First-principles data

| Crystal | Space group | System | Method | Remark | Result |
|---|---|---|---|---|---|
| Ag$_{4}$SnZn | P4/mmm | - | r2SCAN meta-GGA | - | V/N 18 Å3/atom |
| CdSe$_{2}$Te$_{2}$Zn$_{3}$ | Cm | - | r2SCAN meta-GGA | - | lowest ω$_{opt}$(Γ) (< 0 if imaginary) 38.75 cm⁻¹ |
| BaGeO$_{6}$Te | P312 | - | r2SCAN meta-GGA | - | density-of-states mass of conduction electrons 0.51 m_0; N$_{c}$ at 300 K 9.1e+18 cm^-3; ΔE to next CB 2.61 eV; effective hole mass 4.3 m_0; effective hole mass for density of states calculations 14 m_0; valence band effective density of states N$_{v}$ at 300 K 1.4e+21 cm^-3 |
| Ba2Ag2TeSeF2 | P4mm | - | r2SCAN meta-GGA | - | V/N 24 Å3/atom |
| C$_{5}$H$_{8}$N$_{2}$O | P$\bar{1}$ | - | r²SCAN+rVV10 shifted to the HSE06 gap | - | index of refraction at 40° to the b-axis for a wavelength of 589 nm 1.52; n(589 nm) at 42° from the a axis 1.59; index of refraction at 589 nm for light polarized 27° from the c-axis 1.79 |
| full-Heusler Co$_{2}$GaV | - | - | r2SCAN meta-GGA | - | shear modulus 108 GPa; E-modulus 276 GPa |
| TiPt12Zn3 | P4/mmm | - | r2SCAN meta-GGA | - | EFG V$_{zz}$ (Ti) -0.29 ×10²¹ V/m²; titanium electric field gradient (EFG) asymmetry parameter 0.00; magnitude of e²qQ/h at the Ti site 1.74 MHz; highest-frequency Ti NQR line 0.372 MHz |
| HfInPdPt | F$\bar{4}$3m | - | r2SCAN meta-GGA | - | V/N 18 Å3/atom |
| NaIn2PuBr6 | R3 | - | r²SCAN+U | - | ΔE$_{f}$ -1.4 eV atom⁻¹ |
| L21 AlCo$_{2}$Zr | - | - | r2SCAN meta-GGA | - | vibrational free energy at 50 K 40 meV per atom; vibrational free energy at 100 K 39 meV per atom; vibrational free energy at 200 K 26 meV per atom; vibrational free energy at 298 K 4 meV per atom; vibrational free energy at 600 K -107 meV per atom; vibrational free energy at 1000 K -312 meV per atom |
| Lu$_{3}$O$_{6}$Y | R3 | - | r2SCAN meta-GGA | - | D$_{calc}$ 8.53 g cm⁻³; formation energy ΔE$_{cp}$ relative to the most competing phases 46 meV per atom; cohesion energy 7.23 eV atom⁻¹ |
| CHfSc | Pmmn | - | r2SCAN meta-GGA | - | V/N 17 Å3/atom |
| Rh4PtZn5 | P4/mmm | - | r2SCAN meta-GGA | - | DOS at the Fermi level (SOC included) 0.38 per eV per atom; cohesion energy calculated with SO coupling 3.83 eV atom⁻¹ |
| InPd$_{12}$Sn$_{3}$ | P4/mmm | - | r2SCAN meta-GGA | - | minimum palladium–tin bond distance d$_{min}$ 2.80 Å; Pd–Pd nearest-neighbor distance 2.82 Å; minimum palladium–indium bond distance d$_{min}$ 2.83 Å |
| NdOCl | P4/nmm | O vacancy | r²SCAN with HSE06 band edges | further charges may be stable | E$_{ZPL}$ (hole capture, initial charge +1) 3.20 eV; average phonon energy for hole capture in charge state +1 35 meV |
| monolayer ZrS2 on Pt(111) | - | - | r²SCAN+rVV10 | - | work of separation without relaxation 1.314 J m-2; interlayer spacing at the contact 2.166 Å; work function Φ of the contact 5.838 eV; vacuum level shift on adding the 2D layer -0.311 eV |
| amorphous La$_{2}$Si$_{2}$O$_{7}$ | - | interstitial C atom (C$_{\mathrm{i}}$) | HSE06 hybrid DFT | this method failed its lab check; a learned potential made the glass | σ of ε(-3/-4) − E$_{VBM}$ over sites 0.32 eV; σ of ε(+4/+2) − E$_{VBM}$ over sites 0.95 eV; σ of ε(+2/0) − E$_{VBM}$ over sites 0.52 eV; σ of ε(+1/-1) − E$_{VBM}$ over sites 0.41 eV; σ of ε(0/-2) − E$_{VBM}$ over sites 0.59 eV; σ of ε(-1/-3) − E$_{VBM}$ over sites 0.53 eV |
| Ag$_{8}$BaZn$_{4}$ | I4/mmm | - | r2SCAN meta-GGA | - | reflectivity for light of wavelength 450 nm 73 %; reflectivity for light of wavelength 550 nm 78 %; reflectivity for light of wavelength 633 nm 79 %; reflectivity for light of wavelength 650 nm 79 % |
| ZrPt4Hg2Au2 | Imm2 | - | MACE-MPA-0 (machine-learned potential) | - | V/N 18 Å3/atom |
| Mg3BiSb | P21/m | - | HSE06 hybrid DFT | - | V/N 27 Å3/atom |
| Ba$_{4}$Sb$_{2}$O(001) [I4/mmm]/Zr$_{3}$GeO$_{8}$(001) [I$\bar{4}$2m] junction | - | - | r²SCAN+rVV10 with HSE06 band edges | - | E$_{v}$(Ba$_{4}$Sb$_{2}$O) - E$_{v}$(Zr$_{3}$GeO$_{8}$) 4.88 eV; E$_{c}$(Ba$_{4}$Sb$_{2}$O) - E$_{c}$(Zr$_{3}$GeO$_{8}$) 0.12 eV |
| MgBe2ZnS4 | P-42m | +2% biaxial strain in the (001) plane | rSCAN | - | E$_{strained}$ − E$_{unstrained}$ 4.621 meV per atom; mean in-plane stress (negative in compression) 2.122 GPa |
| BaGa$_{2}$Sn$_{4}$ | Cmmm | - | r2SCAN meta-GGA | - | Ba 5p electron count per atom (filled states) 6.0; barium 5p band centre (filled states only, Fermi level at zero) -14.22 eV; Ga 4s electron count per atom (filled states) 1.3; gallium 4s band centre (filled states only, Fermi level at zero) -6.02 eV; Ga 4p electron count per atom (filled states) 2.1; gallium 4p band centre (filled states only, Fermi level at zero) -3.53 eV |
| Rh2Pt | I4/mmm | (100) surface, 8.1 Å film | r2SCAN meta-GGA | - | density of states within about 0.2 eV of the Fermi energy 1.753 states/eV per atom |
| MgLa2Al | Fm-3m | on the lattice of MgY2Al | r2SCAN meta-GGA | - | lowest ω$_{opt}$(Γ) (< 0 if imaginary) 143.2 cm⁻¹ |
| GeIn$_{4}$S$_{3}$ | I4/mmm | - | HSE06 hybrid DFT | - | lowest ω$_{opt}$(Γ) (< 0 if imaginary) 45.66 cm⁻¹ |
| CGe$_{3}$Pb | Imm2 | - | r2SCAN meta-GGA | - | V/N 20 Å3/atom |
| BiErZr | P4/nmm | - | HSE06 hybrid DFT | - | magnetization M 0.8 μ_B/atom |
| bcc Ta | - | - | optB86b-vdW | - | magnetization M 0.0 μ_B/atom |
| K$_{2}$Pa$_{2}$PuSe$_{6}$ | C2/m | - | r²SCAN+rVV10 | - | degree of spin polarization of the current 100 % |
| VH$_{2}$(110) [Fm$\bar{3}$m]/BaHfN$_{2}$(001) [P4/nmm] | - | - | r²SCAN+rVV10 | this method failed a lab check: work of separation | ideal work of separation 1.28 J m-2 |
| GeNiSr | Pnma | - | r2SCAN meta-GGA | - | bulk modulus 52 GPa |